First-principles data

CaPt (space group P63/mmc) | r²SCAN | volume-normalised absorption cross-section of a small spherical particle in water over 400–700 nm 18 μm²/μm³ | volume-normalised absorption cross-section of a small spherical particle in water over 700–1350 nm 7.8 μm²/μm³
Rb2Se5(101) (space group P2_12_12_1), terminated by Se over Se, Se and RbSe | r2SCAN+rVV10 | change in distance of the outermost Se atoms from the slab midplane on relaxation -0.51 angstrom
double perovskite Ba2ErO6Sb | r²SCAN | Sb 5p orbital occupancy per atom 1.1 | occupied Sb 5p band centre relative to the VBM -4.06 eV | O 2p orbital occupancy per atom 5.1 | occupied O 2p band centre relative to the VBM -1.68 eV
Ga3Sn (space group Fm-3m) | r²SCAN | average partial charge on gallium by Bader partitioning 0.00 e | average partial charge on tin by Bader partitioning 0.01 e
Ag2S3Si (space group P2_1/c) | r²SCAN | hole Fröhlich polaron binding energy 56 meV | electron polaron binding energy (Fröhlich model) 22 meV
orthorhombic BaSi2O5(100) covered by TaN(10-10) (P-62m) | r2SCAN+rVV10 with HSE06 band edges (remark: this method failed a lab check: a barrier's change between two metals on one substrate) | n-type Schottky barrier height 0.57 eV | p-type Schottky barrier height 6.11 eV
In4MgPd15 (space group P4/mmm) | r²SCAN | mean atomic volume 15.8 Å3/atom
Al3GaSb4 (space group P-43m) | r²SCAN | thermal expansion contribution to the band gap temperature coefficient at room temperature -0.02 meV/K | implicit (lattice dilation) part of the zero-point bandgap correction -9 meV | thermal expansion contribution to the band gap renormalization at room temperature (including zero-point expansion) -10 meV
Ba on CdS(0001) | r2SCAN with HSE06 band edges (remark: this method failed a lab check: a barrier's change between two contacts on one III–V crystal; this method failed a lab check: a barrier's change between two nitrides or other such compounds on Si or Ge) | n-type Schottky barrier height -0.326 eV | p-type Schottky barrier height 2.49 eV
BaCaSe4Sr2 (space group P2/m) | PBEsol | lowest zone-centre optic mode frequency (negative when imaginary) 62.39 cm⁻¹ | mean high-frequency relative permittivity 5.572 | lattice thermal conductivity (κxx + κyy + κzz)/3 at room temperature 4.323 W/mK | average lattice thermal conductivity of the isotopically pure crystal at room temperature 4.393 W/mK | direction-averaged n(0) 2.361
SrZrAg2 (space group P4/mmm) | PBEsol | mean atomic volume 23.3 Å3/atom
Gd3Pt2Si4 (space group C2/m) | r²SCAN | ρλ product along the least favorable axis 44.7 ×10⁻¹⁶ Ω m²
CsCm2F8 (space group C2/m) | r²SCAN | calculated fundamental gap including spin–orbit effects 0.00 eV
Au2PRbSe4 (space group I222) | r²SCAN | formation energy from the elements -0.44 eV atom⁻¹
film of hexagonal MoS2(0001) on orthorhombic BaZnF4(010) | r2SCAN+rVV10 with HSE06 band edges | valence band offset of MoS2 with respect to BaZnF4 3.28 eV | conduction band offset of MoS2 with respect to BaZnF4 -2.44 eV
Au2BiSb (space group Pmmn) | r2SCAN+rVV10 | plasma frequency 6.93 eV | rms electron group velocity at EF 10.8 ×10⁵ m/s | ρ0 × λ 11.7 ×10⁻¹⁶ Ω m² | smallest principal plasma frequency 6.44 eV | maximum plasma energy ħω_p 7.31 eV | product of resistivity and electron mean free path along the most favourable axis 10.6 ×10⁻¹⁶ Ω m²
kesterite Cu2ZnGeS4 (space group I-4) | r²SCAN | elastic stiffness C11 114 GPa | elastic stiffness C12 66.5 GPa | elastic stiffness C13 68.0 GPa | elastic stiffness C33 115 GPa | elastic stiffness C44 51.7 GPa | elastic stiffness C66 52.4 GPa
KCo2MnCl8 (space group R-3) | r2SCAN+U+rVV10 | magnetic moment per atom 0.17 μB per atom
GaRh2SbTa2 (space group I-42d), holes | r2SCAN + SOC (remark: The undoped crystal's own electrons and holes change the coefficient by 10 μV/K or more up to 10¹⁹ per cm³ at 900 K, and the second set's often at heavier doping and lower temperature too. Those values, of which some even have their sign reversed, hang on the gap, and on giving electrons and holes the same relaxation time. HSE06 gives these bands a gap of 1.27 eV) | absolute Seebeck coefficient S(T = 900 K) at doping level N = 1e+18 cm⁻³ -52 μV/K | absolute Seebeck coefficient S(T = 900 K) at doping level N = 1e+19 cm⁻³ 552 μV/K | absolute Seebeck coefficient S(T = 900 K) at doping level N = 1e+20 cm⁻³ 391 μV/K | absolute Seebeck coefficient S(T = 900 K) at doping level N = 1e+21 cm⁻³ 221 μV/K
ScNi (space group Pm-3m) | r²SCAN | B0 117 GPa
C13H17NO3SSe2 (space group P-1) | r2SCAN+rVV10 | C 2p orbital occupancy per atom 2.9 | occupied C 2p band centre relative to the VBM -5.73 eV | H 1s orbital occupancy per atom 0.7 | occupied H 1s band centre relative to the VBM -6.36 eV | O 2p orbital occupancy per atom 4.8 | occupied O 2p band centre relative to the VBM -4.80 eV
half-Heusler lithium zinc arsenide | LDA | modulus of rigidity (Hill average) 47.48 GPa | Hill Young's modulus EH 115.0 GPa | elastic stiffness c11 118.6 GPa | elastic stiffness c12 40.17 GPa | elastic stiffness c44 53.95 GPa
Ca2MnO6Pt (space group C2/m) | r2SCAN+U | absolute local spin moment on Mn including SOC 2.68 μB
Ni2P2SrY (space group P6_3/mmc) | r²SCAN | average QTAIM atomic volume of Sr 18.2 Å³ | average QTAIM atomic volume of Y 14.4 Å³ | average QTAIM atomic volume of Ni 16.0 Å³ | average QTAIM atomic volume of P 22.5 Å³